First-principles data

GFN1-xTB (tight binding) gives TaMo3SSe7 (space group Pm) a unit-cell volume of 230.2 Å³, a number of formula units Z of 1 and a volume per atom of 19.19 Å³.
BEEF-vdW gives Gd2Pt2O7 (space group Fd-3m) a unit-cell volume of 1131 Å³, a number of formula units Z of 8 and a volume per atom of 12.85 Å³.
MACE-MPA-0+D3(BJ) (machine-learned potential) gives CdSn2Zn3O6 (space group Pmm2) a unit-cell volume of 191.1 Å³, a number of formula units Z of 1 and a volume per atom of 15.93 Å³.
r2SCAN meta-GGA gives Hf15Co (space group Cmmm) a unit-cell volume (32 atoms) of 685.0 Å³.